Computed values

Compound & Space group & Theory & Result \\
\hline
Nb$_{5}$Se$_{4}$ & I4/m & DFT (r2SCAN) & unit cell volume (18 atoms) 340.9 Å³ \\
SnNi$_{2}$Ca & Pmma & DFT (r2SCAN) & unit cell volume 145.5 Å³; number of atoms in the cell 8 \\
TcNaK$_{2}$O$_{4}$ & I-4 & DFT (r2SCAN) & unit cell volume (16 atoms) 269.3 Å³; volume per atom 16.83 Å³ \\
InY$_{2}$N & C2/m & DFT (r2SCAN) & unit cell volume (Z = 2) 169.1 Å³; volume per atom 21.13 Å³ \\
P$_{2}$Te$_{2}$S & R-3m & vdW-DF-C09 & unit cell volume (hexagonal axes, Z = 3) 342.6 Å³ \\
MnMgF$_{6}$ & R-3 & r2SCAN+U & unit cell volume (hexagonal axes) 281.0 Å³; number of atoms in the cell 24 \\
Pd$_{3}$Pt$_{3}$Y$_{2}$ & Pmmm & SevenNet-0 (machine-learned potential) & unit cell volume (8 atoms) 141.5 Å³ \\
NH$_{4}$TiOF$_{3}$ & Pma2 & r2SCAN+rVV10 & unit cell volume (20 atoms) 176.4 Å³ \\
ZnSrSi & P6$_{3}$/mmc & PET-OMAD-S (machine-learned potential) & unit cell volume 138.3 Å³; number of formula units Z 2 \\
KIrS2 & P3m1 & DFT-PBEsol & unit cell volume 85.22 Å³; number of atoms in the cell 4 \\
RuZrCa$_{2}$O$_{6}$ & P4/mmm & SevenNet-0 (machine-learned potential) & unit cell volume 133.7 Å³; number of formula units Z 1; volume per atom 13.37 Å³ \\
Hf$_{7}$CaS$_{12}$ & C2/m & DFT (r2SCAN) & unit cell volume (Z = 2) 847.2 Å³ \\
BiIn$_{6}$Ag & P4/mmm & DFT (r2SCAN) & unit cell volume (Z = 1) 206.8 Å³ \\
ZnErRbS$_{3}$ & Cmcm & r2SCAN+rVV10 & unit cell volume 593.8 Å³; number of formula units Z 4; volume per atom 24.74 Å³ \\
Fe$_{2}$YLaO$_{6}$ & R32 & DFT-PBE & unit cell volume (hexagonal axes, Z = 3) 341.4 Å³ \\
SrCaHgP2 & Cmc21 & DFT-PBEsol & unit cell volume 479.6 Å³; number of formula units Z 4 \\
LaCoPoO6 & P312 & Hartree-Fock & unit cell volume (Z = 1) 123.3 Å³ \\
Ba$_{3}$BO$_{3}$As & P6$_{3}$/mmc & r2SCAN+rVV10 & unit cell volume 362.9 Å³; number of atoms in the cell 16; volume per atom 22.68 Å³ \\
SiO$_{2}$ & Pna2$_{1}$ & non-SCC DFTB (tight binding) & unit cell volume 167.2 Å³; number of atoms in the cell 12 \\
Co$_{6}$TaTi & P4/mmm & DFT-PBE & unit cell volume 93.92 Å³; number of formula units Z 1; volume per atom 11.74 Å³ \\
Ti$_{5}$Ni$_{3}$Li$_{4}$O$_{16}$ & Cm & r2SCAN+U & unit cell volume 556.6 Å³; number of atoms in the cell 56 \\
CuW$_{7}$ & C2/m & HISS & unit cell volume 245.9 Å³; number of formula units Z 2 \\
In$_{4}$V$_{5}$ & I4/mmm & DFT (r2SCAN) & unit cell volume (18 atoms) 305.4 Å³; volume per atom 16.97 Å³ \\
VRu3 & Pm-3m & hybrid DFT (HSE06) & unit cell volume 52.73 Å³; number of atoms in the cell 4 \\